DFT results

Calculations on cobalt(II) telluride (space group R3m) with r2SCAN meta-GGA yield an average volume per atom of 19 Å^3/atom.

Calculations on Cd1 In2 S1 Se3 (space group P1) with r²SCAN+rVV10 yield a heat of formation of -0.7 eV per atom.

Calculations on a film of NdMg2 (110) on Cu (110) with r²SCAN+rVV10 yield a work per unit area to separate the interface into two free surfaces of 2.77 J m⁻², a shortest distance across the interface of 2.51 Å and a ΔΦ (NdMg2 relative to Cu) of -1.30 eV.

Calculations on Ni6Cu5Zn (space group Immm) with r2SCAN meta-GGA yield a ρ × λ (worst axis) of 8.38 ×10⁻¹⁶ Ω m² and a current spin polarization of 21 %.

With HISS, we obtain for Cd1 Pb4 S3 Se2 (space group I4mm) a computed direct band gap of 1.240 eV.

Calculations on CdZn6Te7 (space group R3m) with DFT (PBEsol) yield a heat of formation of -0.4 eV per atom.

With r²SCANh, we obtain for B8 Ca23 O24 Sb8 Zn1 (space group P3) a heat of formation of -2.6 eV per atom.

With r²SCAN+rVV10, we obtain for Cu1 In1 La2 Se4 (space group Cmcm) a La 5d orbital occupancy per atom of 1.8, a La 4f orbital occupancy per atom of 0.2, a mean energy of the filled lanthanum 4f states measured from the valence band edge of -1.71 eV, a Cu 3d orbital occupancy per atom of 9.7, a mean energy of the filled copper 3d states measured from the valence band edge of -1.89 eV and an In 5s orbital occupancy per atom of 1.9.

With r2SCAN meta-GGA, we obtain for Sr2MgPt4Al3 (space group P-4m2) a plasma frequency of 4.78 eV, a square root of the mean-square Fermi velocity of 6.75 ×10⁵ m/s, a product of electrical resistivity ρ and carrier mean free path λ of 14.9 ×10⁻¹⁶ Ω m², a lowest plasma frequency ωp of 4.02 eV, a largest intraband plasma frequency of 5.12 eV and a product of bulk resistivity and mean free path (ρ0λ) along the optimal axis of 12.6 ×10⁻¹⁶ Ω m².

With HSE06 hybrid DFT, we obtain for Al1 F7 Na2 Ni1 (space group Imma) a max. abs. magnetic moment per Ni atom (within atomic spheres) of 1.76 Bohr magnetons. When Al1 F7 Na2 Ni1 (phase not stated) is measured, the ordered moment is 1.1 μB (for Ni, 4.2 K, neutron diffraction).

With r²SCAN+rVV10, we obtain for a neutral Mg vacancy in ordered Mg0.5Cd0.5Te (space group R3m) (Mg-rich chemical potentials) a change in total magnetic moment of 0.0 Bohr magnetons.

With B3LYP, we obtain for nickel subsulphide (space group R32) a magnetization M of 0.0 Bohr magnetons per atom.